DFT results

Crystal & Symmetry & Theory & Result \\
\hline
orthorhombic MgZn$_5$SiO$_8$ & Immm & r2SCAN & unit cell volume 298.8 Å³; number of atoms in the cell 30; volume per atom 9.959 Å³ \\
Cs2I3Br & Cm & PBEsol & unit cell volume 625.5 Å³; number of formula units Z 2; volume per atom 52.12 Å³ \\
orthorhombic Ca$_3$MgC$_8$ & Immm & PBEsol & unit cell volume 378.5 Å³; number of atoms in the cell 24; volume per atom 15.77 Å³ \\
Pb2SSe & P4/mmm & SCAN & unit cell volume 111.1 Å³; number of formula units Z 1 \\